{"formula": "orthorhombic Al₂ZrO₅", "sg": "Pbam, no. 55", "xc": "r2SCAN", "volume of the conventional unit cell [Å³]": 203.8, "number of atoms in the cell": 16}
{"formula": "orthorhombic Ac₂SnS₅", "sg": "Pbam, no. 55", "xc": "r2SCAN", "volume of the conventional unit cell [Å³]": 392.2, "number of atoms in the cell": 16}
{"formula": "rhombohedral NaBiSe₂", "sg": "R3̄m, no. 166", "xc": "PET-OMAD-S (machine-learned potential)", "volume of the conventional unit cell (hexagonal axes) [Å³]": 316.8, "number of atoms in the cell": 12}
{"formula": "RbFeS2", "sg": "C2", "xc": "r2SCAN", "volume of the conventional unit cell (Z = 8) [Å³]": 835.2}
{"formula": "Ga4P3Sb", "sg": "Cm", "xc": "HSE06", "volume of the conventional unit cell [Å³]": 357.1, "number of formula units Z": 2}
{"formula": "rhombohedral zirconyl nitrate", "sg": "R3̄, no. 148", "xc": "r²SCAN+rVV10", "volume of the conventional unit cell (hexagonal axes) [Å³]": 2538, "number of atoms in the cell": 180, "volume per atom [Å³]": 14.10}
{"formula": "orthorhombic Ta₃NbAu₆", "sg": "Amm2, no. 38", "xc": "HSE06", "volume of the conventional unit cell [Å³]": 347.1, "number of formula units Z": 2}
{"formula": "HfZrO4", "sg": "P21/c", "xc": "PBEsol", "volume of the conventional unit cell [Å³]": 151.1, "number of atoms in the cell": 12, "volume per atom [Å³]": 12.59}
{"formula": "monoclinic Rb₂BaZn₂Se₄", "sg": "C2/m, no. 12", "xc": "r²SCAN+rVV10", "volume of the conventional unit cell [Å³]": 557.1, "number of atoms in the cell": 18}
{"formula": "antiperovskite Mn₃GaC", "xc": "PET-OMat-S (machine-learned potential)", "volume of the conventional unit cell (5 atoms) [Å³]": 54.98}
{"formula": "orthorhombic Ti₂Sn₃O₁₀", "sg": "Cmmm, no. 65", "xc": "r2SCAN", "volume of the conventional unit cell [Å³]": 685.3, "number of formula units Z": 4}
{"formula": "monoclinic NbPt₂Se₆", "sg": "C2/m, no. 12", "xc": "LDA", "volume of the conventional unit cell [Å³]": 371.8, "number of formula units Z": 2, "volume per atom [Å³]": 20.65}
{"formula": "hexagonal BaLa₂V₅", "sg": "P6₃/mmc, no. 194", "xc": "PBE", "volume of the conventional unit cell [Å³]": 393.0, "number of atoms in the cell": 16, "volume per atom [Å³]": 24.56}
{"formula": "orthorhombic Zr₃GeO₈", "sg": "Amm2, no. 38", "xc": "rigid-ion Morse (force field)", "volume of the conventional unit cell (24 atoms) [Å³]": 259.4}
{"formula": "hexagonal Y₃Au₂HgIn₃", "sg": "P6̄2m, no. 189", "xc": "r2SCAN", "volume of the conventional unit cell [Å³]": 211.0, "number of atoms in the cell": 9}
{"formula": "monoclinic Ti₆In₆PN₂", "sg": "C2/m, no. 12", "xc": "r2SCAN", "volume of the conventional unit cell (30 atoms) [Å³]": 532.3}
{"formula": "tetragonal Al₃Sn", "sg": "I4/mmm, no. 139", "xc": "PET-OMAD-S (machine-learned potential)", "volume of the conventional unit cell [Å³]": 150.9, "number of atoms in the cell": 8}
{"formula": "CrB-type YSi", "sg": "Cmcm", "xc": "HISS", "volume of the conventional unit cell [Å³]": 171.6, "number of formula units Z": 4, "volume per atom [Å³]": 21.45}
{"formula": "C42F28", "sg": "P-1", "xc": "SevenNet-0+D3(BJ) (machine-learned potential)", "remark": "doubtful: it relaxed to a cell whose proportions differ from the given one's by over 8%", "volume of the conventional unit cell [Å³]": 860.1, "number of atoms in the cell": 70}
{"formula": "monoclinic BaYZnAg₃", "sg": "Cc, no. 9", "xc": "PBEsol", "volume of the conventional unit cell [Å³]": 575.5, "number of formula units Z": 4, "volume per atom [Å³]": 23.98}
{"formula": "cubic rubidium", "sg": "Im3̄m, no. 229", "xc": "rSCAN", "volume of the conventional unit cell [Å³]": 190.4, "number of atoms in the cell": 2}
{"formula": "Ni4N", "sg": "Pm-3m", "xc": "PBEsol", "volume of the conventional unit cell [Å³]": 49.56, "number of atoms in the cell": 5}
{"formula": "NaRhPb4", "sg": "I4/mcm", "xc": "r2SCAN", "volume of the conventional unit cell [Å³]": 649.0, "number of formula units Z": 4}
{"formula": "monoclinic PbSn₂HgSe₄", "sg": "P2/m, no. 10", "xc": "PBEsol", "volume of the conventional unit cell [Å³]": 207.8, "number of formula units Z": 1}